Computed values

Within r2SCAN, Ba2SrIn3 (Cmmm) is found to have an imaginary part of the interband dielectric function at 0.5 eV of 40, an imaginary part of the interband dielectric function at 0.75 eV of 30, an imaginary part of the interband dielectric function at 1 eV of 21, an imaginary part of the interband dielectric function at 1.25 eV of 19, an imaginary part of the interband dielectric function at 1.5 eV of 19 and an imaginary part of the interband dielectric function at 2 eV of 16.